Computed values

[r2SCAN] BaCa2Zn2 (space group No. 65): plasma frequency = 3.87 eV, rms Fermi velocity = 4.93 ×10⁵ m/s, resistivity times mean free path = 17.1 ×10⁻¹⁶ Ω m², lowest plasma frequency = 2.53 eV, highest plasma frequency = 4.56 eV, resistivity times mean free path along best axis = 12.7 ×10⁻¹⁶ Ω m²
[r2SCAN] Y2GaP (space group No. 63): plasma frequency = 2.93 eV, rms Fermi velocity = 4.28 ×10⁵ m/s, resistivity times mean free path = 26.9 ×10⁻¹⁶ Ω m², lowest plasma frequency = 1.12 eV, highest plasma frequency = 3.58 eV, resistivity times mean free path along best axis = 18.4 ×10⁻¹⁶ Ω m²